First-principles data

Ca$_{2}$Mg$_{2}$GeSi [P4mm], hole carriers by HSE06 + spin-orbit coupling => Seebeck coefficient α for a doping density of 1e+18/cm³ at 300 K 537 uV/K, Seebeck coefficient α for a doping density of 1e+19/cm³ at 300 K 343 uV/K, Seebeck coefficient α for a doping density of 1e+20/cm³ at 300 K 173 uV/K, Seebeck coefficient α for a doping density of 1e+21/cm³ at 300 K 34 uV/K
Ti5Sn4 [P63/mcm], neutral Ti vacancy (7-fold site), 36-atom cell by PBEsol => density of states within about 0.4 eV of the Fermi energy 0.840 states/eV per atom
scandium oxysulfide [P$\bar{3}$m1] by r2SCAN + spin-orbit coupling => valence-band spin splitting 0.00 meV, coefficient α of the SOC-induced valence-band spin splitting 0.00 eV Å, CB spin splitting 0.00 meV, conduction-band spin-splitting coefficient α 0.00 eV Å
Y$_{2}$NbRu$_{2}$ (011) surface [Immm], Y-terminated, with Ru beneath by r²SCAN => work function Φ 3.52 eV
Ca0.25Sr0.75MoO4 [I41/a], random alloy by HSE06 => calculated band gap 5.15 eV
Ag$_{2}$HgSiSe$_{3}$S [Cm], negative charge carriers (e⁻) by r2SCAN + spin-orbit coupling (remark: The undoped crystal's own electrons and holes change the coefficient by 10 μV/K or more up to 10¹⁸ per cm³ at 900 K, and the second set's often at heavier doping and lower temperature too. Those values hang on the gap, and on giving electrons and holes the same relaxation time. r2SCAN usually makes a gap too narrow. HSE06 gives these bands a gap of 1.21 eV) => Seebeck coefficient α for a doping density of 1e+18/cm³ at 600 K -378 uV/K, Seebeck coefficient α for a doping density of 1e+19/cm³ at 600 K -194 uV/K, Seebeck coefficient α for a doping density of 1e+20/cm³ at 600 K -87 uV/K
copper germanate [P$\bar{1}$] by r²SCAN => formation energy from the elements -1.34 eV atom⁻¹
K$_{4}$Pd(PO$_{4}$)$_{2}$ [C2/m] by r²SCAN => m$_{e}$* at 23° from [101] 6.8 m₀, electron effective mass along b 26 m₀